{"formula": "BaGeAs2O8", "sg": "C2/m, No. 12", "xc": "r²SCAN+D3(BJ)", "cell volume [Å³]": 330.7, "number of atoms in the cell": 24}